{"formula": "Mg2GeSe4", "sg": "Pnma", "xc": "r2SCAN", "remark": "without LO-TO splitting", "highest zone-center phonon [cm-1]": 319}
{"formula": "ordered Mg₀.₂₅Cd₀.₂₅Zn₀.₅Te₀.₅S₀.₅", "sg": "Cm", "xc": "r2SCAN", "highest zone-centre vibration of the computed cell [cm⁻¹]": 341.0, "energy of mixing from MgCdZn2S4 and MgCdZn2Te4 in the Cm structure [meV/atom]": 57.10}
{"formula": "Ca2InGa2", "sg": "Cmmm", "xc": "r2SCAN", "permittivity at 633 nm (ε1)": -5.7, "permittivity at 633 nm (ε2)": 20}
{"formula": "Ti₂VSe₄", "sg": "C2/m", "xc": "r2SCAN", "largest spin moment within a sphere [μB]": 2.23}
{"formula": "palladium diantimonide/3C-SiC (100)", "xc": "r²SCAN with HSE06 band edges", "remark": "this method failed its lab check", "electron barrier [eV]": 0.59, "hole barrier [eV]": 1.63}
{"formula": "ScV₂", "sg": "P6/mmm", "case": "biaxially strained by +2% in the (0001) plane", "xc": "WC", "density of states within about 0.2 eV of the Fermi level [states/eV per atom]": 1.057, "mean Fermi velocity [10⁵ m/s]": 2.643}
{"formula": "Na2Hg2IrO6", "sg": "C2/m", "xc": "r2SCAN", "electron density of states mass [m_e]": 13, "effective density of conduction states at 300 K [per cm³]": 1.1e+21, "distance to the next conduction band of its spin [eV]": 0.32, "hole mass [m_e]": 14, "hole density of states mass [m_e]": 14, "effective density of valence states at 300 K [per cm³]": 1.3e+21}
{"formula": "ordered Hg₀.₂₅Cd₀.₇₅Te", "sg": "I4̄2m", "case": "at 300 kelvin", "xc": "r²SCAN+rVV10", "frequency below which heat is carried (50%) [cm-1]": 18, "frequency below which heat is carried (90%) [cm-1]": 73}
{"formula": "ZnSn2O3", "sg": "P4mm", "xc": "HSE06+D3(BJ)", "calculated smallest direct gap [eV]": 2.221}
{"formula": "Rb2KVI6", "sg": "R-3", "xc": "r²SCAN+U+rVV10 shifted to the HSE06 gap", "refractive index at long wavelengths": 1.95, "electronic permittivity": 3.80, "refractive index at 589 nm": 2.27, "birefringence at long wavelengths": 0.011, "birefringence at 589 nm": 0.339, "onset of direct absorption at 1 per μm [eV]": 2.04}
{"formula": "Sc₄Co₃Al₁₆", "sg": "P4/mmm", "xc": "r²SCAN, harmonic", "top of the phonon spectrum by r2SCAN [cm⁻¹]": 430, "lowest phonon among the waves that double the cell (negative if imaginary) by r2SCAN [cm⁻¹]": 58, "ratio of the lowest phonon gap's upper edge to its lower (1 if there is no gap) by r2SCAN": 1, "harmonic heat capacity per volume at 298 K by r2SCAN [MJ/(m³·K)]": 2.235}
{"formula": "monoclinic SrBi₂O₄ (100)/tetragonal germanium dioxide (110), lattice match 2", "xc": "r²SCAN+rVV10", "work of separation [J/m²]": 0.742, "shortest distance across [Å]": 1.79, "interface dipole [eV]": -2.88}
{"formula": "YZr₄O₉", "sg": "P1", "case": "(001)-oriented surface, terminated by O over Zr and O, from the bulk band edges", "xc": "r2SCAN", "surface electron affinity [eV]": 2.25}
{"formula": "cation-ordered rocksalt Li₃NbO₄", "case": "Cl_O, 24g site at (0.12, 0.12, 0.64)", "xc": "HSE06", "transition level above valence band (+1/0) [eV]": 4.38, "transition level below conduction band (+1/0) [eV]": 1.26, "transition level above valence band (0/-1) [eV]": 4.73, "transition level below conduction band (0/-1) [eV]": 0.91}
{"formula": "CaSn(PO₄)₂", "sg": "C2/m", "xc": "r²SCAN shifted to the HSE06 gap", "refractive index at 589 nm (along b)": 1.65, "refractive index at 589 nm (at 22° from a)": 1.67, "refractive index at 589 nm (at 21° from c)": 1.70}
{"formula": "Zr₃₂C₃₁", "sg": "Pm3̄m", "xc": "r2SCAN", "shear modulus [GPa]": 169, "Young's modulus [GPa]": 404, "Poisson ratio": 0.20, "density [g/cm³]": 6.53, "hydrostatic bulk modulus [GPa]": 224, "universal anisotropy index": 0.01}
{"formula": "Ga-1212 (Sr₂YCu₂GaO₇)", "xc": "r²SCAN and HSE06", "remark": "signs depend on the cell's orientation", "piezoelectric stress coefficient (e15) [C/m²]": 0.18, "piezoelectric stress coefficient (e24) [C/m²]": 0.03, "piezoelectric stress coefficient (e31) [C/m²]": 0.23, "piezoelectric stress coefficient (e32) [C/m²]": -0.10, "piezoelectric stress coefficient (e33) [C/m²]": -0.66}
{"formula": "ScCoRu", "sg": "Imma", "xc": "r2SCAN", "remark": "metallic, and in good metals electrons carry most of the heat", "bulk over shear modulus": 2.97, "longitudinal sound speed [km/s]": 5.52, "transverse sound speed [km/s]": 2.66, "mean sound speed [km/s]": 2.99, "Debye temperature [K]": 360, "minimum lattice thermal conductivity [W/(m K)]": 0.99}
{"formula": "Hf₂Ge", "sg": "Pnma", "xc": "r2SCAN", "energy of the cheapest swap of two unlike atoms [eV]": 2.74}
{"formula": "PoBiBr", "sg": "P3m1", "case": "two-dimensional crystal, layer count 1", "xc": "HSE06+D3(BJ)", "remark": "doubtful: it includes the strain energy of another functional's geometry", "formation energy [eV/atom]": -0.38}
{"formula": "YPt₂B", "sg": "P6₂22", "case": "electrons in the conduction band", "xc": "r²SCAN with spin–orbit coupling", "remark": "The undoped crystal's own electrons and holes change the coefficient by 10 μV/K or more up to 10²⁰ per cm³ at 300 K, up to 10²¹ at 600 K and up to 10²¹ at 900 K, and the second set's often at heavier doping and lower temperature too. Those values hang on the overlap, and on giving electrons and holes the same relaxation time. r2SCAN can close a real gap. HSE06 gives these bands no gap", "Seebeck coefficient at 900 K (doping 1e+18 per cm³) [μV/K]": -30, "Seebeck coefficient at 900 K (doping 1e+19 per cm³) [μV/K]": -30, "Seebeck coefficient at 900 K (doping 1e+20 per cm³) [μV/K]": -34, "Seebeck coefficient at 900 K (doping 1e+21 per cm³) [μV/K]": -59}
{"formula": "B2 ScAg", "case": "(211)-oriented surface", "xc": "r2SCAN", "work function [eV]": 3.43}
{"formula": "Ba₀.₉Ca₀.₁MoO₄", "sg": "I4₁/a", "case": "random solid solution", "xc": "HSE06", "calculated band gap [eV]": 5.47}
{"formula": "Ti₃Cu₄Ga₂", "sg": "C2/m", "xc": "r2SCAN", "nearest neighbours (Cu–Cu) [Å]": 2.41, "nearest neighbours (Cu–Ga) [Å]": 2.43, "nearest neighbours (Ti–Ti) [Å]": 2.68}